{"formula": "Y2ZrN3", "sg": "I4/mmm, No. 139", "case": "neutral O in an interstitial position (O_i), 30-atom supercell", "xc": "r2SCAN", "electronic DOS in a window of about ±0.4 eV centered on the Fermi energy [states/eV per atom]": 0.135}